TaW in Cmme, orthorhombic
functional: DFT-PBEsol
intrinsic resistivity at 300 K: 8 μΩ-cm